Formula & Functional & Remark & Thermoelectric power (TEP) at room temperature [μV K⁻¹] \\
\hline
W-B-Mo glass (31 at.% B and 12 at.% Mo, balance W) & DFT (r2SCAN) & a learned potential made the glass; not converged & 0.8 \\
Cu9Hf glass & DFT (r2SCAN) & a learned potential made the glass; some cells are partly ordered; not converged & 1.1 \\